crystal & space group & method & result \\
\hline
Hf$_2$PtSe$_3$STe$_2$ & No. 8 & PET-OMat-S+D3(BJ) (machine-learned potential) & cell volume V 431.5 Å³; number of formula units Z 2; volume per atom 23.97 Å³ \\
La$_6$Te$_3$SeS$_2$ & No. 12 & PET-MAD-S 1.6 (machine-learned potential) & volume of the conventional unit cell (Z = 2) 722.2 Å³ \\
alpha-SnO & P4/nmm & PBE+D3(BJ) & unit cell volume 69.94 Å³; number of formula units Z 2 \\
MnRuSi & No. 8 & PBEsol & unit cell volume (Z = 4) 142.1 Å³ \\
SrC$_2$ & No. 12 & r2SCAN & volume of the conventional unit cell (Z = 4) 232.8 Å³ \\
Zn$_2$GaAsO$_6$ & No. 15 & r2SCAN & conventional cell volume 418.8 Å³; number of atoms in the cell 40 \\
In3GaAlN5 & R3m & PBEsol & unit-cell volume (hexagonal axes) 408.9 Å³; number of formula units Z 3 \\
ScYAl$_2$N$_4$ & No. 123 & PET-OMat-S (machine-learned potential) & cell volume (8 atoms) 90.00 Å³ \\
In$_3$Ge$_2$ & No. 221 & r2SCAN & cell volume 357.1 Å³; number of atoms in the cell 15; volume per atom 23.81 Å³ \\
Pt & No. 166 & EAM (force field) & unit-cell volume (hexagonal axes) 135.6 Å³; number of atoms in the cell 9 \\
ZrTaNb$_4$W$_2$S$_{16}$ & No. 38 & GFN1-xTB (tight binding) & cell volume V 826.0 Å³; number of formula units Z 2 \\
HfMnSi & P-62m & r2SCAN & unit cell volume 141.4 Å³; number of formula units Z 3; volume per atom 15.71 Å³ \\
PbCl2 & P-62m & r²SCAN+rVV10 & unit cell volume (Z = 3) 225.2 Å³ \\
La$_2$BeGa$_2$O$_7$ & No. 113 & HSE06 & volume of the conventional unit cell (Z = 2) 317.5 Å³ \\
Ta$_2$AsP & No. 44 & PET-MAD-S 1.6 (machine-learned potential) & volume of the conventional unit cell 132.1 Å³; number of formula units Z 2 \\
Li2TcBr6 & P-31m & r²SCAN+rVV10 & cell volume V 217.8 Å³; number of atoms in the cell 9; volume per atom 24.20 Å³ \\
Ge4SSe2Te & Pm & rev-vdW-DF2 & unit-cell volume 193.0 Å³; number of formula units Z 1; volume per atom 24.13 Å³ \\
ScAl$_2$BN$_4$ & No. 156 & PBE & unit cell volume 83.96 Å³; number of atoms in the cell 8; volume per atom 10.50 Å³ \\
scheelite-type SrMoO$_4$ & No. 88 & PBEsol & cell volume (24 atoms) 345.4 Å³; volume per atom 14.39 Å³ \\
hexagonal Li$_3$P & - & r2SCAN & volume of the conventional unit cell (Z = 2) 116.1 Å³ \\
Nb3MoAs6 & Cm & r2SCAN & volume of the conventional unit cell (20 atoms) 376.5 Å³ \\
Li$_3$WO$_3$F$_3$ & No. 146 & r2SCAN & unit-cell volume (hexagonal axes, 30 atoms) 307.0 Å³ \\
TaCo$_3$CuAs$_4$ & No. 129 & r²SCAN+rVV10 & unit cell volume 259.7 Å³; number of formula units Z 2 \\
MgAs$_2$Te$_2$Se$_2$ & No. 62 & vdW-DF-cx & volume of the conventional unit cell 751.0 Å³; number of formula units Z 4; volume per atom 26.82 Å³ \\